First-principles data

tetragonal Sr2Pd4ZnIn3 (space group P-4m2, #115) by r2SCAN -> lightness (L*) 86, a* -4, CIELAB b* 18, CIELAB chroma 18
tetragonal MgMo2Ir3 (space group P4/mmm, #123) by r2SCAN -> lightness (L*) 83, a* -1, CIELAB b* 1, CIELAB chroma 1
CaGa6 (space group P4/mmm) by r2SCAN -> lightness (L*) 84, a* 1, CIELAB b* 1, CIELAB chroma 1
tetragonal CaSnSe2 (space group P4/mmm, #123) by r2SCAN+rVV10 -> lightness (L*) 75, a* -3, CIELAB b* 2, CIELAB chroma 4
MgAg2Ga2 (space group I4/mmm) by r2SCAN -> lightness (L*) 89, a* 1, CIELAB b* -2, CIELAB chroma 2
Sr2MgAg4Zn3 (space group P-4m2) by r2SCAN -> lightness (L*) 92, a* 0.00, CIELAB b* 2, CIELAB chroma 2
orthorhombic La4Ge2N (space group Cmce, #64) by r2SCAN -> lightness (L*) 71, a* -2, CIELAB b* 0.00, CIELAB chroma 2
Ca3Ni4Ga7 (space group C2/m) by r2SCAN -> lightness (L*) 82, a* 0.00, CIELAB b* 4, CIELAB chroma 4
orthorhombic AgMgTe2 (space group Amm2, #38) by r2SCAN+rVV10 -> lightness (L*) 56, a* 17, CIELAB b* 10, CIELAB chroma 20
orthorhombic Sr2Pd3 (space group Immm, #71) by r2SCAN -> lightness (L*) 74, a* -1, CIELAB b* -1, CIELAB chroma 1
trigonal NiSe2 (space group P-3m1, #164) by r2SCAN+rVV10 -> lightness (L*) 84, a* -4, CIELAB b* 2, CIELAB chroma 4
CaCuIn5 (space group P4/mmm) by r2SCAN -> lightness (L*) 90, a* -1, CIELAB b* 4, CIELAB chroma 4
tetragonal CaRh2GaSi (space group P4/nmm, #129) by r2SCAN -> lightness (L*) 80, a* 2, CIELAB b* 5, CIELAB chroma 6
tetragonal UOTe (space group P4/nmm, #129) by r2SCAN -> lightness (L*) 67, a* 0.00, CIELAB b* 2, CIELAB chroma 2
Y2RhPd (space group P4/mmm) by r2SCAN -> lightness (L*) 72, a* 8, CIELAB b* 4, CIELAB chroma 9
orthorhombic Ru2AlP (space group Cmcm, #63) by r2SCAN -> lightness (L*) 74, a* 1, CIELAB b* 6, CIELAB chroma 7
hexagonal MgHf2C (space group P63/mmc, #194) by r2SCAN -> lightness (L*) 74, a* -1, CIELAB b* 12, CIELAB chroma 12
tetragonal Ti2PdIn (space group P4/mmm, #123) by r2SCAN -> lightness (L*) 76, a* 0.00, CIELAB b* 1, CIELAB chroma 1
Ca2CeN2 (space group R-3m) by r2SCAN+rVV10 -> lightness (L*) 54, a* -3, CIELAB b* -6, CIELAB chroma 7
tetragonal Cu2MnSb (space group P4/mmm, #123) by r2SCAN -> lightness (L*) 82, a* -7, CIELAB b* 7, CIELAB chroma 10
orthorhombic TaRh6Zn5 (space group Cmmm, #65) by r2SCAN -> lightness (L*) 76, a* 1, CIELAB b* -2, CIELAB chroma 2
tetragonal BaZn2Sn2 (space group I4/mmm, #139) by r2SCAN -> lightness (L*) 80, a* 0.00, CIELAB b* 1, CIELAB chroma 1
orthorhombic SrPtGa2Ge (space group Imm2, #44) by r2SCAN -> lightness (L*) 78, a* 0.00, CIELAB b* -1, CIELAB chroma 1
cubic MnCoPdAl (space group F-43m, #216) by r2SCAN -> lightness (L*) 78, a* -4, CIELAB b* 7, CIELAB chroma 8
trigonal RhIrPd (space group P-3m1, #164) by r2SCAN -> lightness (L*) 91, a* 0.00, CIELAB b* 2, CIELAB chroma 2
tetragonal Pt12In3Sn (space group P4/mmm, #123) by r2SCAN -> lightness (L*) 85, a* -3, CIELAB b* 5, CIELAB chroma 6
orthorhombic NiPd3Ga2 (space group Ibam, #72) by r2SCAN -> lightness (L*) 77, a* 2, CIELAB b* 5, CIELAB chroma 5
Y12Rh6In (space group Im-3) by r2SCAN -> lightness (L*) 78, a* 1, CIELAB b* 0.00, CIELAB chroma 1
orthorhombic Sr3Ag11 (space group Immm, #71) by r2SCAN -> lightness (L*) 88, a* 0.00, CIELAB b* 4, CIELAB chroma 4
Sc2InAl (space group Cmmm) by r2SCAN -> lightness (L*) 75, a* 1, CIELAB b* 0.00, CIELAB chroma 1
Ti2SbS6 (space group C2/m) by r2SCAN+rVV10 -> lightness (L*) 61, a* 3, CIELAB b* 5, CIELAB chroma 6
La2AgIn2 (space group C2/m) by r2SCAN -> lightness (L*) 78, a* -3, CIELAB b* 7, CIELAB chroma 8